1. rhombohedral ordered Cd0.8Zn0.2Te (R3m, #160): r2SCAN+rVV10 E_above_hull 14 meV atom⁻¹, cohesive energy per atom 2.46 eV per atom, density 5.75 g/cc, SOC-corrected formation energy -0.499 eV per atom
2. orthorhombic cesium peroxide (Immm, #71): r2SCAN+rVV10 E_above_hull 0.0 meV atom⁻¹, cohesive energy per atom 3.04 eV per atom, density 4.86 g/cc [measured: density = 4.74 g/cm³ (powder, X-ray density)]